Na2Pb3NpSe6 [C2/m] by r2SCAN+rVV10 → principal component of the electric field gradient at the sodium site -0.191 ×10²¹ V/m², Na quadrupolar asymmetry parameter η_Q 0.56, Na quadrupolar coupling constant C_Q (absolute value) 0.481 MHz, highest ν_NQR(Na) 0.253 MHz
Rb2CuCrS4 [Fddd] by r2SCAN+rVV10 → principal component of the electric field gradient at the rubidium site 1.23 ×10²¹ V/m², Rb quadrupolar asymmetry parameter η_Q 0.25, Rb quadrupolar coupling constant C_Q (absolute value) 3.96 MHz, highest ν_NQR(Rb) 2.00 MHz, principal component of the electric field gradient at the copper site -3.01 ×10²¹ V/m², Cu quadrupolar asymmetry parameter η_Q 0.19
V3Ru [Cmcm] by r²SCAN → principal component of the electric field gradient at the ruthenium site -2.70 ×10²¹ V/m², Ru quadrupolar asymmetry parameter η_Q 0.18, Ru quadrupolar coupling constant C_Q (absolute value) 30.0 MHz, highest ν_NQR(Ru) 8.94 MHz
MnVF5·2H2O [Imma] by r2SCAN+U → principal component of the electric field gradient at the manganese site -2.92 ×10²¹ V/m², Mn quadrupolar asymmetry parameter η_Q 0.70, Mn quadrupolar coupling constant C_Q (absolute value) 23.3 MHz, highest ν_NQR(Mn) 6.48 MHz, principal component of the electric field gradient at the vanadium site -9.42 ×10²¹ V/m², V quadrupolar asymmetry parameter η_Q 0.07
V4AlC2S [P-6m2] by r²SCAN → principal component of the electric field gradient at the aluminum site -3.86 ×10²¹ V/m², Al quadrupolar asymmetry parameter η_Q 0.00, Al quadrupolar coupling constant C_Q (absolute value) 13.7 MHz, highest ν_NQR(Al) 4.10 MHz, principal component of the electric field gradient at the carbon site 0.36 ×10²¹ V/m², C quadrupolar asymmetry parameter η_Q 0.00
Na2Se2 [P63/mmc] by r2SCAN+rVV10 → principal component of the electric field gradient at the selenium site 60.8 ×10²¹ V/m², Se quadrupolar asymmetry parameter η_Q 0.00
V2CSe2 [P-3m1] by r2SCAN+rVV10 → principal component of the electric field gradient at the vanadium site -0.86 ×10²¹ V/m², V quadrupolar asymmetry parameter η_Q 0.23, V quadrupolar coupling constant C_Q (absolute value) 1.08 MHz, highest ν_NQR(V) 0.230 MHz, principal component of the electric field gradient at the carbon site 0.33 ×10²¹ V/m², C quadrupolar asymmetry parameter η_Q 0.10
RaYb2CoO5 [Immm] by r2SCAN+U → principal component of the electric field gradient at the radium site -28.0 ×10²¹ V/m², Ra quadrupolar asymmetry parameter η_Q 0.27, principal component of the electric field gradient at the cobalt site 12.9 ×10²¹ V/m², Co quadrupolar asymmetry parameter η_Q 0.24, Co quadrupolar coupling constant C_Q (absolute value) 131 MHz, highest ν_NQR(Co) 27.8 MHz
Mg2Pt4Cu3 [C2/m] by r²SCAN → principal component of the electric field gradient at the magnesium site 0.82 ×10²¹ V/m², Mg quadrupolar asymmetry parameter η_Q 0.88, Mg quadrupolar coupling constant C_Q (absolute value) 3.94 MHz, highest ν_NQR(Mg) 1.06 MHz
Hf5Rh6In [Immm] by r²SCAN → principal component of the electric field gradient at the indium site -3.41 ×10²¹ V/m², In quadrupolar asymmetry parameter η_Q 0.10, In quadrupolar coupling constant C_Q (absolute value) 63.7 MHz, highest ν_NQR(In) 10.6 MHz
ZnCm2TiO6 [P21/c] by r²SCAN → principal component of the electric field gradient at the zinc site 0.98 ×10²¹ V/m², Zn quadrupolar asymmetry parameter η_Q 0.96, Zn quadrupolar coupling constant C_Q (absolute value) 2.89 MHz, highest ν_NQR(Zn) 0.771 MHz, principal component of the electric field gradient at the titanium site 1.10 ×10²¹ V/m², Ti quadrupolar asymmetry parameter η_Q 0.89
Ti2FePdSb2 [I-42d] by r²SCAN → principal component of the electric field gradient at the antimony site -4.29 ×10²¹ V/m², Sb quadrupolar asymmetry parameter η_Q 0.91, Sb quadrupolar coupling constant C_Q (absolute value) 56.4 MHz, highest ν_NQR(Sb) 15.1 MHz
CaLa2CrO6 [P-1] by r2SCAN+U → principal component of the electric field gradient at the calcium site -2.18 ×10²¹ V/m², Ca quadrupolar asymmetry parameter η_Q 0.87, Ca quadrupolar coupling constant C_Q (absolute value) 2.15 MHz, highest ν_NQR(Ca) 0.424 MHz, principal component of the electric field gradient at the lanthanum site -13.5 ×10²¹ V/m², La quadrupolar asymmetry parameter η_Q 0.77
Sc3MgN [P21/m] by r²SCAN → principal component of the electric field gradient at the magnesium site -0.86 ×10²¹ V/m², Mg quadrupolar asymmetry parameter η_Q 0.48, Mg quadrupolar coupling constant C_Q (absolute value) 4.15 MHz, highest ν_NQR(Mg) 1.19 MHz, principal component of the electric field gradient at the nitrogen site 0.35 ×10²¹ V/m², N quadrupolar asymmetry parameter η_Q 0.00
MnSbPoO6 [Cc] by r2SCAN+U → principal component of the electric field gradient at the manganese site -3.77 ×10²¹ V/m², Mn quadrupolar asymmetry parameter η_Q 0.72, Mn quadrupolar coupling constant C_Q (absolute value) 30.1 MHz, highest ν_NQR(Mn) 8.33 MHz, principal component of the electric field gradient at the antimony site 7.90 ×10²¹ V/m², Sb quadrupolar asymmetry parameter η_Q 0.25
Ba2Mg5Zn4 [C2/m] by r²SCAN → principal component of the electric field gradient at the barium site 4.84 ×10²¹ V/m², Ba quadrupolar asymmetry parameter η_Q 0.33, Ba quadrupolar coupling constant C_Q (absolute value) 27.6 MHz, highest ν_NQR(Ba) 14.1 MHz
HfGeSe6 [C2/m] by r2SCAN+rVV10 → principal component of the electric field gradient at the hafnium site 0.97 ×10²¹ V/m², Hf quadrupolar asymmetry parameter η_Q 0.52, Hf quadrupolar coupling constant C_Q (absolute value) 79.3 MHz, highest ν_NQR(Hf) 16.5 MHz, principal component of the electric field gradient at the germanium site -13.6 ×10²¹ V/m², Ge quadrupolar asymmetry parameter η_Q 0.24
CaAg2 [Fd-3m] by r²SCAN → principal component of the electric field gradient at the calcium site 0.00 ×10²¹ V/m², principal component of the electric field gradient at the silver site -6.88 ×10²¹ V/m², Ag quadrupolar asymmetry parameter η_Q 0.00
Y2Fe2RhIr2B4 [Fmmm] by r²SCAN → principal component of the electric field gradient at the boron site 0.87 ×10²¹ V/m², B quadrupolar asymmetry parameter η_Q 0.26, B quadrupolar coupling constant C_Q (absolute value) 0.858 MHz, highest ν_NQR(B) 0.434 MHz
Sr5Ca3CoFe7O24 [Cm] by r2SCAN+U → principal component of the electric field gradient at the cobalt site 19.4 ×10²¹ V/m², Co quadrupolar asymmetry parameter η_Q 0.11, Co quadrupolar coupling constant C_Q (absolute value) 197 MHz, highest ν_NQR(Co) 42.1 MHz
CsLaMgBr6 [P-31c] by r2SCAN+rVV10 → principal component of the electric field gradient at the cesium site -3.50 ×10²¹ V/m², Cs quadrupolar asymmetry parameter η_Q 0.00, Cs quadrupolar coupling constant C_Q (absolute value) 0.290 MHz, highest ν_NQR(Cs) 0.062 MHz, principal component of the electric field gradient at the lanthanum site 3.18 ×10²¹ V/m², La quadrupolar asymmetry parameter η_Q 0.00
Tm5NiPb3 [P63/mcm] by r²SCAN → principal component of the electric field gradient at the nickel site -2.31 ×10²¹ V/m², Ni quadrupolar asymmetry parameter η_Q 0.00, Ni quadrupolar coupling constant C_Q (absolute value) 9.07 MHz, highest ν_NQR(Ni) 4.53 MHz, principal component of the electric field gradient at the lead site 28.9 ×10²¹ V/m², Pb quadrupolar asymmetry parameter η_Q 0.31
Sr2CuO2F [R-3m] by r²SCAN → principal component of the electric field gradient at the strontium site 13.7 ×10²¹ V/m², Sr quadrupolar asymmetry parameter η_Q 0.00, Sr quadrupolar coupling constant C_Q (absolute value) 101 MHz, highest ν_NQR(Sr) 16.9 MHz, principal component of the electric field gradient at the copper site -9.77 ×10²¹ V/m², Cu quadrupolar asymmetry parameter η_Q 0.00
Sr2ZnPtO6 [P21/c] by r²SCAN → principal component of the electric field gradient at the strontium site -3.63 ×10²¹ V/m², Sr quadrupolar asymmetry parameter η_Q 0.82, Sr quadrupolar coupling constant C_Q (absolute value) 26.7 MHz, highest ν_NQR(Sr) 4.21 MHz, principal component of the electric field gradient at the zinc site 0.25 ×10²¹ V/m², Zn quadrupolar asymmetry parameter η_Q 0.39